Simulation summary

cubic CmHO in F-43m by r2SCAN meta-GGA → net moment 0.00 μB per formula unit
orthorhombic La3CmO4Cl4 in Pmm2 by r2SCAN meta-GGA → net moment 0.00 μB per formula unit
FrCmS2 in R-3m by r2SCAN+rVV10 → net moment 0.00 μB per formula unit